DFT results

Zr5InPb3 in P63/mcm; the Boltzmann equation for a metal (r2SCAN, scaled by Ziman's formula, with PBEsol's spin-orbit correction); phonon-limited resistivity at 77 K by Ziman's formula in r2SCAN, with any correction for spin-orbit coupling: 14.95 μΩ cm
LiSn2Te3 in #71; the Boltzmann equation for a metal (r2SCAN, scaled by Ziman's formula, with PBEsol's spin-orbit correction); phonon-limited resistivity at 77 K by Ziman's formula in r2SCAN, with any correction for spin-orbit coupling: 17.88 μΩ cm